Calculated properties

We ran r²SCAN on the (10-14) face of α-B (R-3m) (B-terminated, with B beneath) and found that its electron work function is 5.06 eV. Measurements on B (phase not stated) find a work function of 4.5 eV (photoelectric).

We ran r2SCAN with HSE06 band edges on an Al-on-Ti substitution in Ti2O(PO4)2 (P-1) (on the 2i (0.14, 0.38, 0.31) site) (remark: further charges may be stable) and found that its (0/-1) defect level above the top of the valence band is 1.55 eV and its (0/-1) defect level below the bottom of the conduction band is 3.25 eV.

We ran r²SCAN on La2Cu7Zn3 (P2/m) and found that its interband contribution to ε2 at 0.5 eV is 96, its interband contribution to ε2 at 0.75 eV is 65, its interband contribution to ε2 at 1 eV is 47, its interband contribution to ε2 at 1.25 eV is 29, its interband contribution to ε2 at 1.5 eV is 19 and its interband contribution to ε2 at 2 eV is 7.6.

When a pair made of the H interstitial and a missing Al atom in alpha-Al2O3 (R-3c) is calculated with HSE (remark: the host may rearrange around v_Al–H_i(-4); v_Al–H_i(-4) may not be converged; v_Al can rearrange into a lower defect), the binding energy ((v_Al-H_i)⁻⁴ formed from v_Al⁻³ + H_i⁻¹, positive if bound) is -0.74 eV.

We ran r2SCAN+rVV10 with HSE06 band edges on a Sb interstitial in ordered In0.5Al0.5Sb (I-42d) (remark: further charges may be stable) and found that its unpaired electron count at charge +3 is 0.00, its unpaired electron count at charge +1 is 0.00, its unpaired electron count at charge 0 is 1 and its unpaired electron count at charge -1 is 0.00.

We ran r²SCAN on Zr3InN (P4/mbm) and found that its electron occupation of the 2p subshell per nitrogen atom is 4.1 and its normalized first moment of the occupied N 2p projected density of states about EF is -4.97 eV.

When KC2N5H4O6 (P1) is calculated with r2SCAN+rVV10 (remark: doubtful), the reciprocal of the direction-averaged inverse hole effective mass is 4.532 m_e.

When Mg3Al (Fm-3m) is calculated with r²SCAN, the electronic density of states near the Fermi level (within about 0.2 eV) is 0.363 states/eV per atom and the ⟨vF⟩ is 11.65 10⁵ m/s.